We ran MS1 on orthorhombic CZr3 (Immm) and found that its conventional cell volume is 153.8 Å³ and its number of formula units Z is 2. When triclinic rubidium orthosilicate (P-1) is calculated with DFT (PBEsol), the conventional cell volume (Z = 2) is 356.9 Å³. We ran DFT (PBEsol) on Ba2Sr3Pt (C2/m) (remark: doubtful: it relaxed to a cell whose proportions differ from the given one's by over 8%) and found that its conventional cell volume is 566.1 Å³ and its number of formula units Z is 2. When BaMg5Pt2 (Immm) is calculated with DFT (PBEsol), the conventional cell volume is 368.5 Å³ and the number of formula units Z is 2.